When Ag3Sc3TiS8 (R-3m) is calculated with r²SCAN, the energy separation between the two highest valence bands is 0.00 eV.

We ran r²SCAN+rVV10 on C7H7ClCuNO (P21/c, No. 14) and found that its energy separation between the two highest valence bands is 0.00 eV.

When CsK2BSe3 (Pmmn, No. 59) is calculated with r²SCAN+rVV10, the energy separation between the two highest valence bands is 0.09 eV.

We ran r²SCAN+rVV10 on CdIn4As4Se (R3m, No. 160) and found that its energy separation between the two highest valence bands is 0.00 eV.

We ran r²SCAN+rVV10 on CsCaICl2 (P4/mmm, No. 123) and found that its energy separation between the two highest valence bands is 0.00 eV.

We ran r²SCAN+rVV10 on Sr6N2Po3 (I4/mmm, No. 139) and found that its energy separation between the two highest valence bands is 0.00 eV.

We ran r²SCAN on Cs2ThMo3O12 (Pnnm, No. 58) and found that its energy separation between the two highest valence bands is 0.00 eV.

When ZnP4 (P21/c, No. 14) is calculated with r²SCAN, the energy separation between the two highest valence bands is 0.42 eV.

When CuMgScSe3 (P21/m, No. 11) is calculated with r²SCAN, the energy separation between the two highest valence bands is 0.30 eV.

When CsGeTaS5 (P-1, No. 2) is calculated with r²SCAN+rVV10, the energy separation between the two highest valence bands is 0.03 eV.

We ran r²SCAN+rVV10 on C15H13N3O5 (P-1) and found that its energy separation between the two highest valence bands is 0.00 eV.

When CaO3 (Aea2) is calculated with r²SCAN, the energy separation between the two highest valence bands is 0.48 eV.

When Y4Se5S (C2/m, No. 12) is calculated with r²SCAN+rVV10, the energy separation between the two highest valence bands is 0.25 eV.

When CsCl5 (C2/m, No. 12) is calculated with r²SCAN+rVV10, the energy separation between the two highest valence bands is 0.01 eV.

When SiSCl (P-1, No. 2) is calculated with r²SCAN+rVV10, the energy separation between the two highest valence bands is 1.10 eV.

When CsSmHgTe3 (Cmcm) is calculated with r²SCAN+rVV10, the energy separation between the two highest valence bands is 0.10 eV.

We ran r²SCAN on RbAg2Hg2F7 (Immm, No. 71) and found that its energy separation between the two highest valence bands is 0.00 eV.

We ran r²SCAN on K3Sr2TaO6 (C2/m, No. 12) and found that its energy separation between the two highest valence bands is 0.01 eV.

We ran r²SCAN on LiC4PN4F2 (Pbcm, No. 57) and found that its energy separation between the two highest valence bands is 0.00 eV.

We ran r²SCAN on Zn2GeSiAs4 (I-4, No. 82) and found that its energy separation between the two highest valence bands is 0.01 eV.

When Li2CaTa2O7 (Pnma, No. 62) is calculated with r²SCAN, the energy separation between the two highest valence bands is 0.00 eV.

When MgGaAlTe2Se2 (P1, No. 1) is calculated with r²SCAN+rVV10, the energy separation between the two highest valence bands is 0.13 eV.

When RbSrHgBi (F-43m, No. 216) is calculated with r²SCAN+rVV10, the energy separation between the two highest valence bands is 0.37 eV.

When C6H7NS (Pc, No. 7) is calculated with r²SCAN+rVV10, the energy separation between the two highest valence bands is 0.00 eV.